First-principles data

1. GaAlN2 (Pmc21): HSE unit-cell volume 86.96 Å³, number of atoms in the cell 8, volume per atom 10.87 Å³
2. Zn₄SeTe₃ (P-4m2): GGA-PBEsol unit-cell volume (8 atoms) 212.0 Å³